Compound, Symmetry, Method, Remark, Result, measured
KYCdBr6, P-31c, r2SCAN+rVV10, -, energy above hull 26 meV/atom; cohesive energy 3.46 eV/atom; density 3.88 g/cm³, -
NaTlFe2I8, C2/m, r2SCAN+U+rVV10, -, energy above hull 89 meV/atom; density 4.50 g/cm³; formation energy with spin-orbit coupling -0.477 eV/atom, -
Cs2Na2ThO4, C2/m, r2SCAN, -, energy above hull 0.0 meV/atom; cohesive energy 4.59 eV/atom; density 5.39 g/cm³; formation energy with spin-orbit coupling -2.282 eV/atom, -
Ca2MnSbO6, P-1, r2SCAN+U, -, energy above hull 1 meV/atom; density 5.00 g/cm³; formation energy with spin-orbit coupling -2.538 eV/atom, -
Th3P4-type trizirconium tetranitride, -, r2SCAN, -, energy above hull 61 meV/atom; cohesive energy 6.92 eV/atom; density 7.04 g/cm³, density = 7.15 g/cm³ (cubic (c-Zr3N4))
NdPO4, P21/c, r2SCAN, 4f levels left out, energy above hull 0.0 meV/atom; density 5.39 g/cm³, "density = 5.43 g/cm³ (monazite, natural mineral, calculated from cell)"
C20H17NO8S2, P1, r2SCAN+rVV10, -, energy above hull 325 meV/atom; cohesive energy 4.97 eV/atom; density 1.55 g/cm³, -
C13H9AlBCl6N, P-1, r2SCAN+rVV10, -, energy above hull 144 meV/atom; cohesive energy 5.05 eV/atom; density 1.67 g/cm³, -
Mg(BH4)2 (magnesium tetrahydridoborate), F222, r2SCAN, -, energy above hull 0.0 meV/atom; cohesive energy 3.23 eV/atom; density 0.54 g/cm³, "Mg(BH4)2 (γ, Ia-3d): density = 0.55 g/cm³"
CsFePaN3, P21/m, r2SCAN, -, energy above hull 36 meV/atom; cohesive energy 5.26 eV/atom; density 6.23 g/cm³; formation energy with spin-orbit coupling -0.924 eV/atom, -
HfSn2F8, C2/m, r2SCAN+rVV10, -, energy above hull 45 meV/atom; cohesive energy 5.05 eV/atom; density 5.15 g/cm³; formation energy with spin-orbit coupling -3.154 eV/atom, -
quadruple perovskite CaCu3Mn4O12, -, r2SCAN+U, -, energy above hull 0.0 meV/atom; density 5.70 g/cm³, -
Li3UTe4, P2/c, r2SCAN+rVV10, -, energy above hull 70 meV/atom; cohesive energy 3.60 eV/atom; density 5.89 g/cm³; formation energy with spin-orbit coupling -1.004 eV/atom, -
InTa4Te6Se2, Imm2, r2SCAN+rVV10, -, energy above hull 4 meV/atom; cohesive energy 4.88 eV/atom; density 8.43 g/cm³; formation energy with spin-orbit coupling -0.537 eV/atom, -
CaMoO3, C2/c, r2SCAN+U, -, energy above hull 31 meV/atom; density 5.02 g/cm³, "CaMoO3 (perovskite type, Pnma): density = 5.171 g/cm³ (X-ray cell volume)"
Sr2GeF8, C2/m, r2SCAN, -, energy above hull 22 meV/atom; cohesive energy 4.87 eV/atom; density 4.09 g/cm³, -
CeNiGe, P63/mmc, r2SCAN, -, energy above hull 0.0 meV/atom; cohesive energy 4.92 eV/atom; density 7.84 g/cm³, -
AcCuIrO5, P-1, r2SCAN+U, -, energy above hull 11 meV/atom; density 9.24 g/cm³; formation energy with spin-orbit coupling -1.851 eV/atom, -
Ba(O2)5, P4/mcc, r2SCAN+rVV10, -, energy above hull 168 meV/atom; cohesive energy 3.27 eV/atom; density 2.97 g/cm³, -
Sr3O(CO4), I4/mcm, r2SCAN, -, energy above hull 71 meV/atom; cohesive energy 5.64 eV/atom; density 5.06 g/cm³, -
Na3AcBi2S6, C2/m, r2SCAN+rVV10, -, energy above hull 0.0 meV/atom; cohesive energy 3.87 eV/atom; density 5.09 g/cm³; formation energy with spin-orbit coupling -1.239 eV/atom, -
Na6Co(SO4)4·4H2O, P-1, r2SCAN+U, -, energy above hull 0.0 meV/atom; density 2.61 g/cm³, -
Ba3LaNb3O12, R3m, r2SCAN, -, energy above hull 49 meV/atom; cohesive energy 6.57 eV/atom; density 6.42 g/cm³, -
LiAc(SO4)2, P-3m1, r2SCAN, -, energy above hull 5 meV/atom; cohesive energy 5.08 eV/atom; density 4.40 g/cm³; formation energy with spin-orbit coupling -2.269 eV/atom, -